Calculated properties

ε-GaSe(0001) covered by bcc W(111) / r²SCAN+rVV10 / shortest interfacial contact distance: 2.55 Å / interface dipole Δ: -0.322 eV
cubic Mg6ZnGa (Pm-3) / GGA-PBEsol / bulk modulus K: 43 GPa
orthorhombic ScZr5Al6 (Immm) / r²SCAN / Drude plasma energy ħΩ_p: 3.95 eV / r.m.s. Fermi speed: 4.11 ×10⁵ m/s / interconnect figure of merit ρλ: 13.9 ×10⁻¹⁶ Ω m² / plasma frequency along the direction where it is lowest: 3.51 eV / ω_p,max: 4.29 eV / figure of merit ρλ along the optimal transport axis: 11.9 ×10⁻¹⁶ Ω m²
monoclinic NaV3O6 (P2_1/c) / r²SCAN / V/N: 10 Å³/atom